DFT results

## KNS3 (space group R3m)
PET-MAD-S 1.6 (machine-learned potential) results
volume of the conventional unit cell (hexagonal axes): 370.3 Å³
number of formula units Z: 3

## GeSi4C5 (space group P3m1)
GFN1-xTB (tight binding) results
volume of the conventional unit cell: 114.8 Å³
number of formula units Z: 1

## Ta7P16O56 (space group P-1)
DFT-r2SCAN results
volume of the conventional unit cell (79 atoms): 1097 Å³

## Zn3As2P4 (space group P-43m)
DFT (LDA) results
volume of the conventional unit cell (9 atoms): 176.7 Å³

## Ir5Os12B17 (space group P3m1)
DFT-r2SCAN results
volume of the conventional unit cell: 353.9 Å³
number of formula units Z: 1

## chalcopyrite copper indium sulfide
PET-OMat-S (machine-learned potential) results
volume of the conventional unit cell (16 atoms): 347.6 Å³
volume per atom: 21.72 Å³

## PtMoHfS6 (space group Cm)
r2SCAN+rVV10 results
volume of the conventional unit cell: 357.1 Å³
number of formula units Z: 2

## Be3CdSe2Te2 (space group Pm)
PET-OMAD-S (machine-learned potential) results
volume of the conventional unit cell: 177.3 Å³
number of formula units Z: 1
volume per atom: 22.16 Å³

## AlCr2B2 (space group Cmmm)
SevenNet-l3i5 (machine-learned potential) results
volume of the conventional unit cell: 95.01 Å³
number of atoms in the cell: 10

## Ni6SiAs (space group Cmcm)
DFT-r2SCAN results
volume of the conventional unit cell: 345.3 Å³
number of atoms in the cell: 32

## Sn4S6SeTe (space group R3m)
PET-OMat-S (machine-learned potential) results
volume of the conventional unit cell (hexagonal axes, 36 atoms): 935.3 Å³
volume per atom: 25.98 Å³

## AlGaNSb (space group P3m1)
PET-OMat-S (machine-learned potential) results
volume of the conventional unit cell: 146.9 Å³
number of atoms in the cell: 8

## lithium borocarbide (space group P63/mmc)
DFT-r2SCAN results
volume of the conventional unit cell: 45.54 Å³
number of formula units Z: 2

## Zr3ScCd4 (space group I4mm)
rVV10 results
volume of the conventional unit cell (Z = 2): 361.0 Å³

## 3C-silicon carbide
PET-MAD-S 1.6+D3(BJ) (machine-learned potential) results
volume of the conventional unit cell: 81.89 Å³
number of atoms in the cell: 8
volume per atom: 10.24 Å³

## Ta2Hf2C3N (space group Pmmm)
DFT-r2SCAN results
volume of the conventional unit cell: 92.95 Å³
number of formula units Z: 1

## SnSrP (space group P4/nmm)
optB88-vdW results
volume of the conventional unit cell: 176.9 Å³
number of formula units Z: 2

## SnC2O6 (space group C222)
MACE-MPA-0 (machine-learned potential) results
remark: doubtful: it relaxed to a cell whose proportions differ from the given one's by over 8%
volume of the conventional unit cell (18 atoms): 218.9 Å³

## ZrAg2Cs2Se4 (space group P42/mcm)
r2SCAN+rVV10 results
volume of the conventional unit cell (18 atoms): 562.5 Å³

## ZnSiAsP (space group I212121)
DFT-r2SCAN results
volume of the conventional unit cell: 321.9 Å³
number of atoms in the cell: 16

## Sn4CuLiNbHf (space group Pmm2)
optB86b-vdW results
volume of the conventional unit cell: 155.7 Å³
number of formula units Z: 1
volume per atom: 19.46 Å³

## RbLiCdSe2 (space group I-4m2)
PET-OMAD-S (machine-learned potential) results
volume of the conventional unit cell: 260.7 Å³
number of atoms in the cell: 10

## MnPd3Ag4 (space group Immm)
DFT-PBEsol results
volume of the conventional unit cell (16 atoms): 247.4 Å³

## AlCr5C4 (space group P63/mmc)
DFT-PBEsol results
volume of the conventional unit cell (20 atoms): 188.0 Å³

## Ca3SiSe5 (space group P42/mcm)
DFT-r2SCAN results
volume of the conventional unit cell (Z = 2): 522.2 Å³

## Zn2CuNiLa (space group Imm2)
DFT-r2SCAN results
volume of the conventional unit cell (10 atoms): 175.6 Å³

## Mn3MgSeTe3 (space group C2)
optPBE-vdW results
volume of the conventional unit cell (16 atoms): 480.9 Å³

## Lu3Ca5As6 (space group R3)
DFT-r2SCAN results
volume of the conventional unit cell (hexagonal axes): 1000 Å³
number of formula units Z: 3

## ZrSnS4 (space group C2/m)
r2SCAN+rVV10 results
volume of the conventional unit cell (24 atoms): 595.2 Å³

## CaBa2O3 (space group P-3m1)
DFT-r2SCAN results
volume of the conventional unit cell: 111.7 Å³
number of formula units Z: 1

## AlAu2Y (space group Fm-3m)
DFT-HSE06 results
volume of the conventional unit cell (16 atoms): 313.8 Å³
volume per atom: 19.61 Å³

## lithium oxide (space group P42/mnm)
DFT-r2SCAN results
volume of the conventional unit cell (Z = 2): 55.98 Å³
volume per atom: 9.330 Å³